First-principles data

r2SCAN+rVV10 predicts that Sr3Pd4Sb4 [Pmmm] has an energy above the convex hull of 10 meV atom⁻¹, a cohesive energy per atom of 4.08 eV/atom, a total density of states (TDOS) at E_F of 0.29 per eV per atom, a Sommerfeld constant without mass enhancement of 7.4 mJ/(mol K²), a ρ_calc of 7.07 g/cc and a formation energy per atom including spin-orbit coupling of -0.909 eV/atom. DFT (r2SCAN) predicts that Am2CmN3 [P-3m1] has an energy above the convex hull of 5 meV atom⁻¹, a cohesive energy per atom of 5.18 eV/atom, a total density of states (TDOS) at E_F of 0.83 per eV per atom, a Sommerfeld constant without mass enhancement of 2.36 ×10⁻⁴ k_B/K per atom, a ρ_calc of 13.64 g/cc and a total magnetic moment of 19 μB per formula unit. DFT (r2SCAN) predicts that CaPtGe [Pnma] has an energy above the convex hull of 0.0 meV atom⁻¹, a cohesive energy per atom of 4.86 eV/atom, a total density of states (TDOS) at E_F of 0.41 per eV per atom, a Sommerfeld constant without mass enhancement of 2.88 mJ/(mol K²), a ρ_calc of 8.69 g/cc and a formation energy per atom including spin-orbit coupling of -0.962 eV/atom. r2SCAN+rVV10 predicts that CuGeS3 [P21/m] has an energy above the convex hull of 99 meV atom⁻¹, a cohesive energy per atom of 3.77 eV/atom, a total density of states (TDOS) at E_F of 0.27 per eV per atom, a Sommerfeld constant without mass enhancement of 3.15 mJ/(mol K²) and a ρ_calc of 3.76 g/cc. DFT (r2SCAN) gives Ti3Ni12Sn [P4/mmm] an energy above the convex hull of 5 meV atom⁻¹, a cohesive energy per atom of 4.95 eV/atom, a total density of states (TDOS) at E_F of 0.11 per eV per atom, a Sommerfeld constant without mass enhancement of 4.2 mJ/(mol K²), a ρ_calc of 8.60 g/cc and a formation energy per atom including spin-orbit coupling of -0.378 eV/atom. r2SCAN+rVV10 gives CsCuScTe3 [P21/m] an energy above the convex hull of 17 meV atom⁻¹, a cohesive energy per atom of 3.79 eV/atom, a total density of states (TDOS) at E_F of 0.35 per eV per atom, a Sommerfeld constant without mass enhancement of 4.92 mJ/(mol K²), a ρ_calc of 5.23 g/cc and a formation energy per atom including spin-orbit coupling of -1.017 eV/atom. DFT (r2SCAN) predicts that Ca2Rh2O7 [Fd-3m] has an energy above the convex hull of 52 meV atom⁻¹, a cohesive energy per atom of 4.87 eV/atom, a total density of states (TDOS) at E_F of 0.47 per eV per atom, a Sommerfeld constant without mass enhancement of 12.2 mJ/(mol K²) and a ρ_calc of 5.02 g/cc. DFT (r2SCAN) gives PtCuAu6 [P4/mmm] an energy above the convex hull of 49 meV atom⁻¹, a cohesive energy per atom of 3.76 eV/atom, a total density of states (TDOS) at E_F of 0.29 per eV per atom, a Sommerfeld constant without mass enhancement of 5.52 mJ/(mol K²), a ρ_calc of 18.06 g/cc and a formation energy per atom including spin-orbit coupling of -0.001 eV/atom. DFT (r2SCAN) predicts that Sc3ZrS4 [P2/c] has an energy above the convex hull of 82 meV atom⁻¹, a cohesive energy per atom of 5.67 eV/atom, a total density of states (TDOS) at E_F of 0.51 per eV per atom, a Sommerfeld constant without mass enhancement of 9.60 mJ/(mol K²) and a ρ_calc of 4.15 g/cc. DFT (r2SCAN) predicts that Tm3Mn3Ga2Si [P-62m] has an energy above the convex hull of 8 meV atom⁻¹, a total density of states (TDOS) at E_F of 0.44 per eV per atom, a Sommerfeld constant without mass enhancement of 9.27 mJ/(mol K²), a ρ_calc of 8.08 g/cc and a total magnetization excluding 4f moments of 0.00 μB per formula unit. DFT (r2SCAN) gives La2Ir3CuGa4 [P-4m2] an energy above the convex hull of 46 meV atom⁻¹, a cohesive energy per atom of 5.15 eV/atom, a total density of states (TDOS) at E_F of 0.67 per eV per atom, a Sommerfeld constant without mass enhancement of 15.8 mJ/(mol K²), a ρ_calc of 10.54 g/cc and a formation energy per atom including spin-orbit coupling of -0.697 eV/atom. DFT (r2SCAN) predicts that LaMg9Rh2 [I41/amd] has an energy above the convex hull of 45 meV atom⁻¹, a cohesive energy per atom of 2.77 eV/atom, a total density of states (TDOS) at E_F of 0.47 per eV per atom, a Sommerfeld constant without mass enhancement of 13.3 mJ/(mol K²) and a ρ_calc of 3.69 g/cc. DFT (r2SCAN) gives BaPdIn4 [Pmma] an energy above the convex hull of 45 meV atom⁻¹, a cohesive energy per atom of 3.16 eV/atom, a total density of states (TDOS) at E_F of 0.32 per eV per atom, a Sommerfeld constant without mass enhancement of 4.50 mJ/(mol K²) and a ρ_calc of 7.32 g/cc. DFT (r2SCAN) predicts that BaMgIn2Ga [I-4m2] has an energy above the convex hull of 56 meV atom⁻¹, a cohesive energy per atom of 2.72 eV/atom, a total density of states (TDOS) at E_F of 0.34 per eV per atom, a Sommerfeld constant without mass enhancement of 4.05 mJ/(mol K²) and a ρ_calc of 5.50 g/cc. DFT (r2SCAN) predicts that La3AgGa [Cmcm] has an energy above the convex hull of 45 meV atom⁻¹, a cohesive energy per atom of 3.86 eV/atom, a total density of states (TDOS) at E_F of 0.88 per eV per atom, a Sommerfeld constant without mass enhancement of 10.35 mJ/(mol K²) and a ρ_calc of 6.64 g/cc. DFT (r2SCAN) predicts that La11Pd4Ga9 [Cmmm] has an energy above the convex hull of 45 meV atom⁻¹, a cohesive energy per atom of 4.28 eV/atom, a total density of states (TDOS) at E_F of 0.55 per eV per atom, a Sommerfeld constant without mass enhancement of 31.2 mJ/(mol K²) and a ρ_calc of 7.09 g/cc.